DFT results

r²SCAN+rVV10 gives a Ta dopant on a Hf site in beta-hafnium molybdate [#15] (1 of 4 replaced) a net spin moment of the cell of 1 μB and a largest spin moment on one atom of 0.189 μB.
optB86b-vdW predicts that a neutral Ti monovacancy (site 1 of 3) in Ti₃SiO₈ [#6] (cell size N_atoms = 24) has a net spin moment of the cell of 2 μB and a largest spin moment on one atom of 0.772 μB.
r²SCAN predicts that a neutral O vacancy (site 3 of 3) in Ba2LaNbO6 [P21/c] (40-atom cell) (remark: doubtful: the moment doesn't fit the electron count, so bands are partly filled on this k-mesh) has a net spin moment of the cell of 1.022 μB and a largest spin moment on one atom of 0.112 μB.
r²SCAN gives As substituting for Se in Cs2Li2ZrSe4 [C222] (1 in 16) a net spin moment of the cell of 1 μB and a largest spin moment on one atom of 0.436 μB.
r²SCAN predicts that neutral Si on the Au site in BaAu₂SiSe₄ [#23] (cell size N_atoms = 32) has a net spin moment of the cell of 1 μB and a largest spin moment on one atom of 0.186 μB.
SCAN gives a neutral Zn monovacancy (site 4 of 5) in CdZn₅S₆ [#8] (cell size N_atoms = 24) (remark: doubtful: the moment doesn't fit the electron count, so bands are partly filled on this k-mesh) a net spin moment of the cell of 1.672 μB and a largest spin moment on one atom of 0.295 μB.
r²SCAN gives an As dopant on a Se site (next to 2 Ag, 3 Ca and 1 Y) in Ca₂YAgSe₄ [#10] (1 of 16 replaced) a net spin moment of the cell of 1 μB and a largest spin moment on one atom of 0.274 μB.
r²SCAN predicts that neutral Al on the As site (site 4 of 4) in Ga₃Al₂PAs₄ [#1] (cell size N_atoms = 30) (remark: doubtful) has a net spin moment of the cell of 0.167 μB and a largest spin moment on one atom of 0.024 μB.
LDA gives neutral As on the In site (site 3 of 7) in In₇PAs₄Sb₂ [#160] (cell size N_atoms = 42) a net spin moment of the cell of 0.000 μB and a largest spin moment on one atom of 0.000 μB.
r²SCAN predicts that N substituting for O (site 2 of 6) in TaNbO5 [C2] (5% N) has a net spin moment of the cell of 0.999 μB.
DD-r²SCANH gives a neutral K monovacancy in RbKPdBr₄ [#47] (cell size N_atoms = 28) a net spin moment of the cell of 1 μB and a largest spin moment on one atom of 0.123 μB.
r²SCAN+rVV10 predicts that Co substituting for Li in ilmenite-type LiNbO3 [R-3] (12.5% Co) has a net spin moment of the cell of 2 μB and a largest spin moment on one atom of 2.056 μB.